| Formula | Space group | Functional | Mean atomic volume of the structure optimised with a machine-learned potential and not with DFT [A^3/atom] | Energy of formation ΔE$_f$ from a machine-learned interatomic potential at the geometry optimized with that potential rather than DFT [eV/atom] | MLIP energy above competing phases (MLIP-relaxed structure, no DFT relaxation) [meV atom⁻¹] |
|---|---|---|---|---|---|
| Sc3ZnB4 | Pmmm | a learned potential, on a structure that the potential relaxed and DFT didn't | 12.02 | -0.676 | 82 |